Simulation summary

Q: What does DFT (r2SCAN) give for a (101) slab of PbTi₃O₇ (P2₁/m, No. 11) (outermost layer O, subsurface Ti, from the bulk band edges)?
A: The surface electron affinity χ is 3.98 eV.